Calculated properties

cubic Bi3Ga4As [P-43m]
functional: r²SCAN+rVV10
mass density: 7.00 g/cm3
E_hull (compound itself excluded from the hull): 47 meV per atom
cohesive energy E_c: 2.92 eV per atom
DOS at the Fermi level: 0.03 per eV per atom

orthorhombic BiMgBa2Sb [Cmc21]
functional: HSE06 + spin-orbit coupling
undoped electrical conductivity over relaxation time at 600 K: 0.0012 ×10¹⁸ per Ω m s
undoped electrical conductivity over relaxation time at 900 K: 0.031 ×10¹⁸ per Ω m s

2H-NbS2, +3% uniaxial deformation along [11-20]
functional: r²SCAN+D3(BJ)
V/N: 19.5 Å3/atom

tetragonal Pd4PtNiMg6 [I4/mmm]
functional: r2SCAN meta-GGA
mass density: 7.450 g/cm3
average nearest-neighbor distance: 2.708 Å
a: 4.258 Å
unit-cell parameter c: 20.29 Å
mean separation ⟨d⟩ between platinum and its 12 closest neighbors: 2.796 Å
mean separation ⟨d⟩ between nickel and its 12 closest neighbors: 2.796 Å

monoclinic CrIn2NaCl6 [P21/c]
functional: r²SCAN+U+rVV10
modulus of the indium nuclear quadrupole coupling e²Qq/h: 35.6 MHz
highest pure quadrupole resonance frequency of indium: 5.80 MHz
electric field gradient (EFG) V_zz at chromium nuclei: 0.31 ×10²¹ V/m²
EFG asymmetry parameter η at the Cr site: 0.25
modulus of the chromium nuclear quadrupole coupling e²Qq/h: 1.13 MHz
highest pure quadrupole resonance frequency of chromium: 0.570 MHz

monoclinic In2Se3 [Cc]
functional: r²SCANh
magnetic moment per atom: 0.00 μ_B/atom

RbNa2TaSe4 [I-42m]
functional: r²SCAN+rVV10
hole effective mass in the ab plane: 1.8 m_e
hole effective mass along c: 1.2 m_e

trigonal Cu2YCaGe2 [P-3m1]
functional: r2SCAN meta-GGA
shear modulus of elasticity: 40.4 GPa
tensile modulus: 103 GPa
Poisson's coefficient ν: 0.27
mass density: 5.57 g/cm3
bulk modulus: 67.8 GPa
A^U: 1.1

orthorhombic CuSc3 [Pnma]
functional: r2SCAN meta-GGA
energy width ΔE of the hyperbolic window: 0.00 eV
avg. Im ε_inter for λ from 800 to 2500 nm: 31

rhombohedral CaFe3C4O12 [R3]
functional: r²SCAN+U and HSE06
ε_∞: 2.99
ε_ionic: 6.76
refractive index (RI): 1.73
n_max − n_min: 0.205
below-bandgap Fresnel reflectance: 0.071
electronic polarisability: 20.2 Å³ per formula unit

monoclinic Sr6SeS5 [C2/m], T = 300 K
functional: r²SCAN+rVV10
lattice contribution to the thermal conductivity parallel to a: 8.5 W/(m·K)
LTC along the b-axis: 7.8 W/(m·K)
lattice thermal conductivity κ_l in the c direction: 8.8 W/(m·K)

monoclinic ZrCuCsBr6 [C2]
functional: r²SCAN+rVV10
distance to the convex hull: 71 meV per atom
cohesive energy E_c: 3.61 eV per atom
mass density: 3.98 g/cm3